Calculated properties

According to r2SCAN+rVV10, triclinic C17H14ClN3O4S (space group P-1, no. 2) has a zz component of the S electric-field-gradient tensor in its principal axis system of 17.8 ×10²¹ V/m², a η of the EFG at S of 0.80, a magnitude of e²qQ/h at the S site of 29.8 MHz, a max. NQR freq. (S) of 16.4 MHz, a zz component of the Cl electric-field-gradient tensor in its principal axis system of 34.8 ×10²¹ V/m² and a η of the EFG at Cl of 0.13.
According to r²SCAN, tetragonal Mn-Fe-Rh compound MnFe3Rh4 (space group P4/mmm, no. 123) has a zz component of the Mn electric-field-gradient tensor in its principal axis system of 0.08 ×10²¹ V/m², a η of the EFG at Mn of 0.00, a magnitude of e²qQ/h at the Mn site of 0.642 MHz, a max. NQR freq. (Mn) of 0.193 MHz, a zz component of the Rh electric-field-gradient tensor in its principal axis system of -0.34 ×10²¹ V/m² and a η of the EFG at Rh of 0.67.
At the r2SCAN+rVV10 level, K(NH3)2I (space group C2/c) shows a zz component of the K electric-field-gradient tensor in its principal axis system of -0.78 ×10²¹ V/m², a η of the EFG at K of 0.62, a magnitude of e²qQ/h at the K site of 1.14 MHz, a max. NQR freq. (K) of 0.606 MHz, a zz component of the N electric-field-gradient tensor in its principal axis system of -7.60 ×10²¹ V/m² and a η of the EFG at N of 0.03.
At the r²SCAN level, orthorhombic Cr-Mn-Co compound CrMn2Co3 (space group Cmmm, no. 65) shows a zz component of the Cr electric-field-gradient tensor in its principal axis system of 0.39 ×10²¹ V/m², a η of the EFG at Cr of 0.87, a magnitude of e²qQ/h at the Cr site of 1.43 MHz and a max. NQR freq. (Cr) of 0.800 MHz.
According to r²SCAN, tetragonal Ba-Zn-In compound Ba4ZnIn2 (space group I4/mmm, no. 139) has a zz component of the Ba electric-field-gradient tensor in its principal axis system of -6.67 ×10²¹ V/m², a η of the EFG at Ba of 0.97, a magnitude of e²qQ/h at the Ba site of 38.1 MHz, a max. NQR freq. (Ba) of 21.8 MHz, a zz component of the Zn electric-field-gradient tensor in its principal axis system of -1.95 ×10²¹ V/m² and a η of the EFG at Zn of 0.00.
At the r²SCAN level, tetragonal Fe-Ni-Sn compound Fe4Ni15Sn (space group P4/mmm, no. 123) shows a zz component of the Sn electric-field-gradient tensor in its principal axis system of 2.89 ×10²¹ V/m² and a η of the EFG at Sn of 0.00.
At the r²SCAN level, cubic F6Hg2Mg2O (space group Fd-3m, no. 227) shows a zz component of the Mg electric-field-gradient tensor in its principal axis system of 0.48 ×10²¹ V/m², a η of the EFG at Mg of 0.00, a magnitude of e²qQ/h at the Mg site of 2.31 MHz, a max. NQR freq. (Mg) of 0.692 MHz, a zz component of the O electric-field-gradient tensor in its principal axis system of 0.00 ×10²¹ V/m² and a zz component of the F electric-field-gradient tensor in its principal axis system of -1.41 ×10²¹ V/m².
According to r²SCAN, La2Ni4InSn3 (space group P-4m2) has a zz component of the La electric-field-gradient tensor in its principal axis system of 4.27 ×10²¹ V/m², a η of the EFG at La of 0.33, a magnitude of e²qQ/h at the La site of 21.3 MHz, a max. NQR freq. (La) of 4.51 MHz, a zz component of the In electric-field-gradient tensor in its principal axis system of -6.33 ×10²¹ V/m² and a η of the EFG at In of 0.00.
At the r²SCAN level, orthorhombic La-Rh-Sn compound La3RhSn (space group Pnma, no. 62) shows a zz component of the Rh electric-field-gradient tensor in its principal axis system of 14.2 ×10²¹ V/m², a η of the EFG at Rh of 0.49, a zz component of the Sn electric-field-gradient tensor in its principal axis system of -2.44 ×10²¹ V/m² and a η of the EFG at Sn of 0.92.
At the r²SCAN level, triclinic BRh3Sb (space group P-1, no. 2) shows a zz component of the B electric-field-gradient tensor in its principal axis system of 0.49 ×10²¹ V/m², a η of the EFG at B of 0.33, a magnitude of e²qQ/h at the B site of 0.481 MHz, a max. NQR freq. (B) of 0.245 MHz, a zz component of the Sb electric-field-gradient tensor in its principal axis system of -13.6 ×10²¹ V/m² and a η of the EFG at Sb of 0.20.
At the r2SCAN+rVV10 level, monoclinic HfSnSe4 (hafnium tin selenide) (space group C2/m, no. 12) shows a zz component of the Hf electric-field-gradient tensor in its principal axis system of 7.20 ×10²¹ V/m², a η of the EFG at Hf of 0.68, a magnitude of e²qQ/h at the Hf site of 587 MHz, a max. NQR freq. (Hf) of 120 MHz, a zz component of the Sn electric-field-gradient tensor in its principal axis system of 6.03 ×10²¹ V/m² and a η of the EFG at Sn of 0.19.
According to r²SCAN, orthorhombic Mg2IrP (magnesium iridium phosphide) (space group Amm2, no. 38) has a zz component of the P electric-field-gradient tensor in its principal axis system of -1.25 ×10²¹ V/m² and a η of the EFG at P of 0.58.
At the r²SCAN level, tetragonal Cr2BeB2 (chromium beryllium boride) (space group P4/mbm, no. 127) shows a zz component of the Cr electric-field-gradient tensor in its principal axis system of -1.88 ×10²¹ V/m², a η of the EFG at Cr of 0.69, a magnitude of e²qQ/h at the Cr site of 6.81 MHz, a max. NQR freq. (Cr) of 3.66 MHz, a zz component of the Be electric-field-gradient tensor in its principal axis system of -0.09 ×10²¹ V/m² and a η of the EFG at Be of 0.00.
At the r²SCAN level, Fe2NiIr (space group Pmmm) shows a zz component of the Fe electric-field-gradient tensor in its principal axis system of -0.97 ×10²¹ V/m², a zz component of the Ni electric-field-gradient tensor in its principal axis system of -5.44 ×10²¹ V/m², a η of the EFG at Ni of 0.69, a magnitude of e²qQ/h at the Ni site of 21.3 MHz and a max. NQR freq. (Ni) of 11.5 MHz.
According to r²SCAN, monoclinic Y-Pd-Zn compound YPd2Zn2 (space group P2_1/m, no. 11) has a zz component of the Y electric-field-gradient tensor in its principal axis system of 7.59 ×10²¹ V/m² and a η of the EFG at Y of 0.56.
According to r²SCAN, cubic Sc-Co-Zn compound Sc12Co6Zn (space group Im-3, no. 204) has a zz component of the Sc electric-field-gradient tensor in its principal axis system of 1.85 ×10²¹ V/m², a η of the EFG at Sc of 0.89, a magnitude of e²qQ/h at the Sc site of 9.85 MHz, a max. NQR freq. (Sc) of 1.93 MHz, a zz component of the Co electric-field-gradient tensor in its principal axis system of 4.64 ×10²¹ V/m² and a η of the EFG at Co of 0.71.
According to r²SCAN, Ti2C (space group Pnma) has a zz component of the C electric-field-gradient tensor in its principal axis system of 0.51 ×10²¹ V/m² and a η of the EFG at C of 0.09.
According to r²SCAN, monoclinic ORb2S2Zn2 (space group C2/m, no. 12) has a zz component of the S electric-field-gradient tensor in its principal axis system of 3.75 ×10²¹ V/m², a η of the EFG at S of 0.62, a magnitude of e²qQ/h at the S site of 6.30 MHz and a max. NQR freq. (S) of 3.35 MHz.
According to r²SCAN, rhombohedral YScO3 (yttrium scandium oxide) (space group R-3, no. 148) has a zz component of the Y electric-field-gradient tensor in its principal axis system of 5.42 ×10²¹ V/m², a η of the EFG at Y of 0.00, a zz component of the Sc electric-field-gradient tensor in its principal axis system of 1.72 ×10²¹ V/m², a η of the EFG at Sc of 0.00, a magnitude of e²qQ/h at the Sc site of 9.14 MHz and a max. NQR freq. (Sc) of 1.96 MHz.
At the r²SCAN level, MgGa2Ge (space group P4/mmm) shows a zz component of the Mg electric-field-gradient tensor in its principal axis system of 0.37 ×10²¹ V/m², a η of the EFG at Mg of 0.00, a magnitude of e²qQ/h at the Mg site of 1.79 MHz, a max. NQR freq. (Mg) of 0.537 MHz, a zz component of the Ga electric-field-gradient tensor in its principal axis system of -1.93 ×10²¹ V/m² and a η of the EFG at Ga of 0.43.
According to r²SCAN, orthorhombic Ce2CoTiS5 (cerium cobalt titanium sulfide) (space group Cmc2_1, no. 36) has a zz component of the Co electric-field-gradient tensor in its principal axis system of 7.29 ×10²¹ V/m², a η of the EFG at Co of 0.23, a magnitude of e²qQ/h at the Co site of 74.0 MHz, a max. NQR freq. (Co) of 15.8 MHz, a zz component of the Ti electric-field-gradient tensor in its principal axis system of -1.29 ×10²¹ V/m² and a η of the EFG at Ti of 0.81.
At the r2SCAN+U level, monoclinic Rb2TlMo3F12 (rubidium thallium molybdenum fluoride) (space group C2/m, no. 12) shows a zz component of the Rb electric-field-gradient tensor in its principal axis system of -1.14 ×10²¹ V/m², a η of the EFG at Rb of 1, a magnitude of e²qQ/h at the Rb site of 3.68 MHz, a max. NQR freq. (Rb) of 2.12 MHz, a zz component of the Tl electric-field-gradient tensor in its principal axis system of -11.4 ×10²¹ V/m² and a η of the EFG at Tl of 0.24.
According to r2SCAN+rVV10, monoclinic P2RbS7V (space group C2, no. 5) has a zz component of the Rb electric-field-gradient tensor in its principal axis system of 3.02 ×10²¹ V/m², a η of the EFG at Rb of 0.52, a magnitude of e²qQ/h at the Rb site of 9.75 MHz, a max. NQR freq. (Rb) of 5.09 MHz, a zz component of the V electric-field-gradient tensor in its principal axis system of -7.59 ×10²¹ V/m² and a η of the EFG at V of 0.23.
According to r2SCAN+rVV10, BeSc6Br10 (space group P-1) has a zz component of the Be electric-field-gradient tensor in its principal axis system of -0.034 ×10²¹ V/m², a η of the EFG at Be of 0.63, a magnitude of e²qQ/h at the Be site of 0.044 MHz and a max. NQR freq. (Be) of 0.023 MHz.